Simulation summary

DFT (r2SCAN) run on Ca(N3)2 (space group Fddd, no. 70), at 300 K finished: cubic anharmonic force as a percentage of the harmonic force at classical thermal displacements = 17
DFT (r2SCAN) run on WTeO6 (space group R-3, no. 148), at 600 K finished: cubic anharmonic force as a percentage of the harmonic force at classical thermal displacements = 18, Γ_4ph as a percentage of Γ_total for heat-carrying phonons = 8, 100 × κC/(κP + κC) = 5
DFT (r2SCAN) run on zinc manganese indium sulfide ZnMnInS4 (space group Imma, no. 74), at 300 K finished: cubic anharmonic force as a percentage of the harmonic force at classical thermal displacements = 20, Γ_4ph as a percentage of Γ_total for heat-carrying phonons = 8, 100 × κC/(κP + κC) = 6
DFT (r2SCAN) run on LaZnAsO (space group R-3m), at 300 K finished: cubic anharmonic force as a percentage of the harmonic force at classical thermal displacements = 18, Γ_4ph as a percentage of Γ_total for heat-carrying phonons = 6, 100 × κC/(κP + κC) = 2
r2SCAN+rVV10 run on strontium calcium selenide SrCa2Se3 (space group P-3m1, no. 164), at 300 K finished: cubic anharmonic force as a percentage of the harmonic force at classical thermal displacements = 19, Γ_4ph as a percentage of Γ_total for heat-carrying phonons = 12, 100 × κC/(κP + κC) = 1
DFT (r2SCAN) run on SrSiO3 (space group Pna2_1, no. 33), at 600 K finished: cubic anharmonic force as a percentage of the harmonic force at classical thermal displacements = 19, Γ_4ph as a percentage of Γ_total for heat-carrying phonons = 23, 100 × κC/(κP + κC) = 20
r2SCAN+rVV10 run on cesium thulium sulfide CsTmS2 (space group R-3m, no. 166), at 600 K finished: cubic anharmonic force as a percentage of the harmonic force at classical thermal displacements = 28, Γ_4ph as a percentage of Γ_total for heat-carrying phonons = 21, 100 × κC/(κP + κC) = 5
DFT (r2SCAN) run on yttrium palladium oxide Y2Pd2O7 (space group Fd-3m, no. 227), at 600 K finished: cubic anharmonic force as a percentage of the harmonic force at classical thermal displacements = 18, Γ_4ph as a percentage of Γ_total for heat-carrying phonons = 8, 100 × κC/(κP + κC) = 9
r2SCAN+U run on Ba3Mn2V4O14F2 (space group C2/m, no. 12), at 300 K finished: cubic anharmonic force as a percentage of the harmonic force at classical thermal displacements = 15, Γ_4ph as a percentage of Γ_total for heat-carrying phonons = 13, 100 × κC/(κP + κC) = 20
DFT (r2SCAN) run on sodium beryllium antimonide NaBeSb (space group P6_3/mmc, no. 194), at 300 K finished: cubic anharmonic force as a percentage of the harmonic force at classical thermal displacements = 19, Γ_4ph as a percentage of Γ_total for heat-carrying phonons = 26, 100 × κC/(κP + κC) = 1
DFT (r2SCAN) run on Ti2Ru3Sb2 (space group R3m), at 300 K finished: cubic anharmonic force as a percentage of the harmonic force at classical thermal displacements = 13, Γ_4ph as a percentage of Γ_total for heat-carrying phonons = 3, 100 × κC/(κP + κC) = 1
r2SCAN+rVV10 run on calcium tin telluride Ca5SnTe6 (space group C2/m, no. 12), at 300 K finished: cubic anharmonic force as a percentage of the harmonic force at classical thermal displacements = 22, Γ_4ph as a percentage of Γ_total for heat-carrying phonons = 12
DFT (r2SCAN) run on spinel ZnIn2O4, at 300 K finished: cubic anharmonic force as a percentage of the harmonic force at classical thermal displacements = 17, Γ_4ph as a percentage of Γ_total for heat-carrying phonons = 6, 100 × κC/(κP + κC) = 2
DFT (r2SCAN) run on scheelite-type NdAsO4, at 600 K finished: cubic anharmonic force as a percentage of the harmonic force at classical thermal displacements = 20, Γ_4ph as a percentage of Γ_total for heat-carrying phonons = 6, 100 × κC/(κP + κC) = 9
r2SCAN+rVV10 run on SiSeS (space group Cmmm, no. 65), at 300 K finished: cubic anharmonic force as a percentage of the harmonic force at classical thermal displacements = 16, Γ_4ph as a percentage of Γ_total for heat-carrying phonons = 21, 100 × κC/(κP + κC) = 1
DFT (r2SCAN) run on colquiriite-type LiCaGaF6, at 300 K finished: cubic anharmonic force as a percentage of the harmonic force at classical thermal displacements = 21, Γ_4ph as a percentage of Γ_total for heat-carrying phonons = 8, 100 × κC/(κP + κC) = 16
DFT (r2SCAN) run on ferroelectric orthorhombic HfO2, at 600 K finished: cubic anharmonic force as a percentage of the harmonic force at classical thermal displacements = 17, Γ_4ph as a percentage of Γ_total for heat-carrying phonons = 6, 100 × κC/(κP + κC) = 11
DFT (r2SCAN) run on A15 V3Au (space group Pm-3n), at 300 K finished: cubic anharmonic force as a percentage of the harmonic force at classical thermal displacements = 13, Γ_4ph as a percentage of Γ_total for heat-carrying phonons = 4, 100 × κC/(κP + κC) = 1
r2SCAN+U run on gallium chromium tin oxide GaCrSnO6 (space group P4_2nm, no. 102), at 300 K finished: cubic anharmonic force as a percentage of the harmonic force at classical thermal displacements = 15, Γ_4ph as a percentage of Γ_total for heat-carrying phonons = 6, 100 × κC/(κP + κC) = 10
DFT (r2SCAN) run on O3-KCrS2, at 300 K finished: cubic anharmonic force as a percentage of the harmonic force at classical thermal displacements = 17, Γ_4ph as a percentage of Γ_total for heat-carrying phonons = 9, 100 × κC/(κP + κC) = 1
r2SCAN+U run on MgNiO3 (space group R-3), at 300 K finished: cubic anharmonic force as a percentage of the harmonic force at classical thermal displacements = 12, Γ_4ph as a percentage of Γ_total for heat-carrying phonons = 3, 100 × κC/(κP + κC) = 1
DFT (r2SCAN) run on calcium silver ruthenium oxide Ca2Ag3RuO6 (space group C2/m, no. 12), at 300 K finished: cubic anharmonic force as a percentage of the harmonic force at classical thermal displacements = 18, Γ_4ph as a percentage of Γ_total for heat-carrying phonons = 26, 100 × κC/(κP + κC) = 4
r2SCAN+rVV10 run on MgAl2Se2S2 (space group R-3m, no. 166), at 600 K finished: cubic anharmonic force as a percentage of the harmonic force at classical thermal displacements = 24, Γ_4ph as a percentage of Γ_total for heat-carrying phonons = 13, 100 × κC/(κP + κC) = 2
r2SCAN+rVV10 run on BiAl2Se4 (space group P4/nnc), at 300 K finished: cubic anharmonic force as a percentage of the harmonic force at classical thermal displacements = 17, Γ_4ph as a percentage of Γ_total for heat-carrying phonons = 6, 100 × κC/(κP + κC) = 5
DFT (r2SCAN) run on Ca2P2S6 (space group P2_1/c, no. 14), at 600 K finished: cubic anharmonic force as a percentage of the harmonic force at classical thermal displacements = 23, Γ_4ph as a percentage of Γ_total for heat-carrying phonons = 22, 100 × κC/(κP + κC) = 36
DFT (r2SCAN) run on CaLaMgAl2Si3O12(OH) (space group P21/m), at 300 K finished: cubic anharmonic force as a percentage of the harmonic force at classical thermal displacements = 14, Γ_4ph as a percentage of Γ_total for heat-carrying phonons = 10, 100 × κC/(κP + κC) = 22
r2SCAN+rVV10 run on cesium aluminum antimonide Cs6AlSb3 (space group P2_1/m, no. 11), at 300 K finished: cubic anharmonic force as a percentage of the harmonic force at classical thermal displacements = 25, Γ_4ph as a percentage of Γ_total for heat-carrying phonons = 13, 100 × κC/(κP + κC) = 27
r2SCAN+rVV10 run on strontium bismuth gallium sulfide Sr2BiGaS5 (space group Cmc2_1, no. 36), at 600 K finished: cubic anharmonic force as a percentage of the harmonic force at classical thermal displacements = 28, Γ_4ph as a percentage of Γ_total for heat-carrying phonons = 18, 100 × κC/(κP + κC) = 25
DFT (r2SCAN) run on Lu2ZrO5 (space group Cmcm), at 300 K finished: cubic anharmonic force as a percentage of the harmonic force at classical thermal displacements = 14, Γ_4ph as a percentage of Γ_total for heat-carrying phonons = 6, 100 × κC/(κP + κC) = 2
DFT (r2SCAN) run on copper iron selenide CuFeSe2 (space group P-42m, no. 111), at 300 K finished: cubic anharmonic force as a percentage of the harmonic force at classical thermal displacements = 23, Γ_4ph as a percentage of Γ_total for heat-carrying phonons = 16, 100 × κC/(κP + κC) = 3
DFT (r2SCAN) run on Ba2Ta2TeO10 (space group Pbca, no. 61), at 300 K finished: cubic anharmonic force as a percentage of the harmonic force at classical thermal displacements = 13, Γ_4ph as a percentage of Γ_total for heat-carrying phonons = 5, 100 × κC/(κP + κC) = 14
r2SCAN+U run on strontium vanadium oxide SrVO3 (space group P-1, no. 2), at 300 K finished: cubic anharmonic force as a percentage of the harmonic force at classical thermal displacements = 15, Γ_4ph as a percentage of Γ_total for heat-carrying phonons = 12, 100 × κC/(κP + κC) = 12